Calculated properties

* Ca3GaN3 (P63/m), electrons: r²SCAN with spin–orbit coupling thermopower S with 1e+18 carriers/cm³ at 300 K -326 uV/K, thermopower S with 1e+19 carriers/cm³ at 300 K -146 uV/K, thermopower S with 1e+20 carriers/cm³ at 300 K -41 uV/K
* Y$_{3}$BiO$_{7}$ (Cmcm), holes: HSE06 with spin–orbit coupling thermopower S with 1e+18 carriers/cm³ at 300 K 586 uV/K, thermopower S with 1e+19 carriers/cm³ at 300 K 389 uV/K, thermopower S with 1e+20 carriers/cm³ at 300 K 200 uV/K, thermopower S with 1e+21 carriers/cm³ at 300 K 67 uV/K
* Al2GeTe4 (I-4), holes: r²SCAN with spin–orbit coupling (remark: The undoped crystal's own electrons and holes change the coefficient by 10 μV/K or more up to 10¹⁸ per cm³ at 600 K and up to 10¹⁹ at 900 K, and the second set's often at heavier doping and lower temperature too. Those values hang on the gap, and on giving electrons and holes the same relaxation time. r2SCAN usually makes a gap too narrow. HSE06 gives these bands a gap of 0.88 eV) thermopower S with 1e+18 carriers/cm³ at 300 K 582 uV/K, thermopower S with 1e+19 carriers/cm³ at 300 K 384 uV/K, thermopower S with 1e+20 carriers/cm³ at 300 K 192 uV/K, thermopower S with 1e+21 carriers/cm³ at 300 K 41 uV/K
* Tl$_{2}$TeCl$_{6}$ (Fm-3m), conduction-band electrons: HSE06 with spin–orbit coupling thermopower S with 1e+18 carriers/cm³ at 300 K -552 uV/K, thermopower S with 1e+19 carriers/cm³ at 300 K -355 uV/K, thermopower S with 1e+20 carriers/cm³ at 300 K -171 uV/K, thermopower S with 1e+21 carriers/cm³ at 300 K -54 uV/K
* CuBSeS (I212121), electrons: HSE06 with spin–orbit coupling thermopower S with 1e+18 carriers/cm³ at 300 K -435 uV/K, thermopower S with 1e+19 carriers/cm³ at 300 K -250 uV/K, thermopower S with 1e+20 carriers/cm³ at 300 K -107 uV/K, thermopower S with 1e+21 carriers/cm³ at 300 K -29 uV/K
* K$_{2}$AuBi (Cmcm), conduction-band electrons: r²SCAN with spin–orbit coupling (remark: The undoped crystal's own electrons and holes change the coefficient by 10 μV/K or more up to 10¹⁸ per cm³ at 900 K, and the second set's often at heavier doping and lower temperature too. Those values hang on the gap, and on giving electrons and holes the same relaxation time. r2SCAN usually makes a gap too narrow. HSE06 gives these bands a gap of 1.28 eV) thermopower S with 1e+18 carriers/cm³ at 300 K -414 uV/K, thermopower S with 1e+19 carriers/cm³ at 300 K -223 uV/K, thermopower S with 1e+20 carriers/cm³ at 300 K -78 uV/K, thermopower S with 1e+21 carriers/cm³ at 300 K -42 uV/K
* Ag$_{4}$CdGe$_{2}$S$_{7}$ (Cc), conduction-band electrons: HSE06 with spin–orbit coupling thermopower S with 1e+18 carriers/cm³ at 300 K -286 uV/K, thermopower S with 1e+19 carriers/cm³ at 300 K -116 uV/K, thermopower S with 1e+20 carriers/cm³ at 300 K -31 uV/K
* LaYCu2O2S2 (P4mm), electrons: r²SCAN with spin–orbit coupling thermopower S with 1e+18 carriers/cm³ at 300 K -392 uV/K, thermopower S with 1e+19 carriers/cm³ at 300 K -205 uV/K, thermopower S with 1e+20 carriers/cm³ at 300 K -94 uV/K, thermopower S with 1e+21 carriers/cm³ at 300 K -30 uV/K
* Sc2GeS4 (Pnma), electrons: r²SCAN with spin–orbit coupling thermopower S with 1e+18 carriers/cm³ at 300 K -540 uV/K, thermopower S with 1e+19 carriers/cm³ at 300 K -344 uV/K, thermopower S with 1e+20 carriers/cm³ at 300 K -171 uV/K, thermopower S with 1e+21 carriers/cm³ at 300 K -58 uV/K
* Cs$_{2}$Cd(SeO$_{3}$)$_{2}$ (R-3m), holes: r²SCAN with spin–orbit coupling (remark: The holes are so heavy that they may hop rather than move in bands, which the calculation assumes) thermopower S with 1e+18 carriers/cm³ at 300 K 840 uV/K, thermopower S with 1e+19 carriers/cm³ at 300 K 641 uV/K, thermopower S with 1e+20 carriers/cm³ at 300 K 443 uV/K, thermopower S with 1e+21 carriers/cm³ at 300 K 243 uV/K
* Zn$_{2}$Ta$_{2}$O$_{7}$ (C2/c), conduction-band electrons: HSE06 with spin–orbit coupling thermopower S with 1e+18 carriers/cm³ at 300 K -584 uV/K, thermopower S with 1e+19 carriers/cm³ at 300 K -387 uV/K, thermopower S with 1e+20 carriers/cm³ at 300 K -197 uV/K, thermopower S with 1e+21 carriers/cm³ at 300 K -51 uV/K
* Zn$_{2}$Sn$_{2}$As$_{3}$N (C2), conduction-band electrons: HSE06 with spin–orbit coupling thermopower S with 1e+18 carriers/cm³ at 300 K -142 uV/K, thermopower S with 1e+19 carriers/cm³ at 300 K -46 uV/K
* ScSiSe3 (R-3), electrons: r²SCAN with spin–orbit coupling thermopower S with 1e+18 carriers/cm³ at 300 K -630 uV/K, thermopower S with 1e+19 carriers/cm³ at 300 K -432 uV/K, thermopower S with 1e+20 carriers/cm³ at 300 K -235 uV/K, thermopower S with 1e+21 carriers/cm³ at 300 K -68 uV/K
* Ca(PF$_{6}$)F (P-1), holes: HSE06 with spin–orbit coupling (remark: The holes are so heavy that they may hop rather than move in bands, which the calculation assumes) thermopower S with 1e+18 carriers/cm³ at 300 K 854 uV/K, thermopower S with 1e+19 carriers/cm³ at 300 K 655 uV/K, thermopower S with 1e+20 carriers/cm³ at 300 K 456 uV/K, thermopower S with 1e+21 carriers/cm³ at 300 K 252 uV/K
* K2ZnCr4O14·2H2O (P-1), electrons: r²SCAN with spin–orbit coupling (remark: The electrons are so heavy that they may hop rather than move in bands, which the calculation assumes) thermopower S with 1e+18 carriers/cm³ at 300 K -701 uV/K, thermopower S with 1e+19 carriers/cm³ at 300 K -502 uV/K, thermopower S with 1e+20 carriers/cm³ at 300 K -304 uV/K, thermopower S with 1e+21 carriers/cm³ at 300 K -109 uV/K
* KSn$_{2}$Cl$_{5}$ (I4/mcm), holes: r²SCAN with spin–orbit coupling thermopower S with 1e+18 carriers/cm³ at 300 K 652 uV/K, thermopower S with 1e+19 carriers/cm³ at 300 K 454 uV/K, thermopower S with 1e+20 carriers/cm³ at 300 K 257 uV/K, thermopower S with 1e+21 carriers/cm³ at 300 K 76 uV/K
* WSe2 (P63mc), electrons: HSE06 with spin–orbit coupling thermopower S with 1e+18 carriers/cm³ at 300 K -562 uV/K, thermopower S with 1e+19 carriers/cm³ at 300 K -365 uV/K, thermopower S with 1e+20 carriers/cm³ at 300 K -177 uV/K, thermopower S with 1e+21 carriers/cm³ at 300 K -65 uV/K
* Na$_{2}$MgSi$_{5}$O$_{12}$ clinopyroxene, holes: r²SCAN with spin–orbit coupling (remark: The holes are so heavy that they may hop rather than move in bands, which the calculation assumes) thermopower S with 1e+18 carriers/cm³ at 300 K 760 uV/K, thermopower S with 1e+19 carriers/cm³ at 300 K 562 uV/K, thermopower S with 1e+20 carriers/cm³ at 300 K 364 uV/K, thermopower S with 1e+21 carriers/cm³ at 300 K 175 uV/K
* Na3AgS2 (Ibam), holes: HSE06 with spin–orbit coupling thermopower S with 1e+18 carriers/cm³ at 300 K 626 uV/K, thermopower S with 1e+19 carriers/cm³ at 300 K 429 uV/K, thermopower S with 1e+20 carriers/cm³ at 300 K 238 uV/K, thermopower S with 1e+21 carriers/cm³ at 300 K 86 uV/K
* NbSbF10 (P-1), holes: r²SCAN with spin–orbit coupling (remark: The holes are so heavy that they may hop rather than move in bands, which the calculation assumes) thermopower S with 1e+18 carriers/cm³ at 300 K 778 uV/K, thermopower S with 1e+19 carriers/cm³ at 300 K 580 uV/K, thermopower S with 1e+20 carriers/cm³ at 300 K 381 uV/K, thermopower S with 1e+21 carriers/cm³ at 300 K 182 uV/K
* Ca2ZnO3 (Immm), electrons: HSE06 with spin–orbit coupling thermopower S with 1e+18 carriers/cm³ at 300 K -366 uV/K, thermopower S with 1e+19 carriers/cm³ at 300 K -179 uV/K, thermopower S with 1e+20 carriers/cm³ at 300 K -53 uV/K
* YBiTeO$_{6}$ (P-31c), conduction-band electrons: HSE06 with spin–orbit coupling thermopower S with 1e+18 carriers/cm³ at 300 K -448 uV/K, thermopower S with 1e+19 carriers/cm³ at 300 K -259 uV/K, thermopower S with 1e+20 carriers/cm³ at 300 K -138 uV/K, thermopower S with 1e+21 carriers/cm³ at 300 K -70 uV/K
* ordered AgIn$_{0.5}$Al$_{0.5}$Te$_{2}$ (I-4), conduction-band electrons: HSE06 with spin–orbit coupling thermopower S with 1e+18 carriers/cm³ at 300 K -228 uV/K, thermopower S with 1e+19 carriers/cm³ at 300 K -80 uV/K, thermopower S with 1e+20 carriers/cm³ at 300 K -47 uV/K
* NaAuO2 (Cmcm), holes: r²SCAN with spin–orbit coupling thermopower S with 1e+18 carriers/cm³ at 300 K 640 uV/K, thermopower S with 1e+19 carriers/cm³ at 300 K 443 uV/K, thermopower S with 1e+20 carriers/cm³ at 300 K 255 uV/K, thermopower S with 1e+21 carriers/cm³ at 300 K 112 uV/K